N₂NbTi in P4/mmm, (110) facet; DFT-r2SCAN; work function 2.91 eV
Al₄Ca in I4/mmm, (100) facet, t_film = 4.3 Å; HISS; work function 3.94 eV
Ba₂O₄Rh in I4/mmm, (101) facet, terminated by a half layer of Ba, with O beneath; DFT-r2SCAN; work function 2.11 eV
TiCu3 in Pmmn, (100) surface, ending in TiCu3 over TiCu3; DFT-r2SCAN; work function 4.64 eV